Calculated properties

formula & symmetry & functional & result \\
\hline
Mg4Pd5Sn6 & R3m & r2SCAN meta-GGA & energy above the convex hull 1 meV atom⁻¹; E$_{coh}$ 3.65 eV/atom; electronic density of states at the Fermi level N(E$_{F}$) 0.39 per eV per atom; Sommerfeld constant without mass enhancement 13.7 mJ/(mol K²); theoretical density 7.02 g/cc; formation enthalpy with spin-orbit coupling -0.514 eV/atom \\
Ni8Ge2As & Immm & r2SCAN meta-GGA & energy above the convex hull 70 meV atom⁻¹; E$_{coh}$ 4.53 eV/atom; electronic density of states at the Fermi level N(E$_{F}$) 0.50 per eV per atom; Sommerfeld constant without mass enhancement 13.0 mJ/(mol K²); theoretical density 8.98 g/cc \\